First-principles data

Calculations on LiW₃O₉ [P4/mmm, no. 123] with r2SCAN yield a unit cell volume of 168.5 Å³, a number of atoms in the cell of 13 and a volume per atom of 12.96 Å³.
With PBEsol, we obtain for Sr₄Mn₄SnGe₃ [I4mm, no. 107] (remark: not the ground state) a unit cell volume of 566.6 Å³, a number of formula units Z of 2 and a volume per atom of 23.61 Å³.
Calculations on RuNiCu2 [R3m] with SevenNet-0 (machine-learned potential) yield a unit cell volume (hexagonal axes) of 146.8 Å³ and a number of formula units Z of 3.
Calculations on NbTiMo₄ [P3m1, no. 156] with r²SCAN+SOC yield a unit cell volume of 95.68 Å³, a number of formula units Z of 1 and a volume per atom of 15.95 Å³.
Calculations on tetragonal BaC2 [I4/mmm] with optB88-vdW yield a unit cell volume (6 atoms) of 136.5 Å³ and a volume per atom of 22.75 Å³.
Calculations on MgPb2SSe2 [Cmc21] with HISS yield a unit cell volume (24 atoms) of 659.1 Å³ and a volume per atom of 27.46 Å³.
Calculations on MgZn₄Te₄Se [I4̄, no. 82] with r2SCAN yield a unit cell volume (20 atoms) of 565.4 Å³ and a volume per atom of 28.27 Å³.
Calculations on cubic Laves phase ScIr₂ with PBE yield a unit cell volume (Z = 8) of 405.6 Å³ and a volume per atom of 16.90 Å³.
Calculations on CsMnBrCl₃ [Cmcm, no. 63] with r²SCAN+U+rVV10 yield a unit cell volume (24 atoms) of 727.4 Å³.
Calculations on SC16 CuCl with r2SCAN yield a unit cell volume of 276.3 Å³ and a number of atoms in the cell of 16.
With rSCAN, we obtain for AgAlSeS [I2₁2₁2₁, no. 24] a unit cell volume (16 atoms) of 364.5 Å³.
Calculations on AlBNP [Pm, no. 6] with PBE yield a unit cell volume (Z = 2) of 94.73 Å³.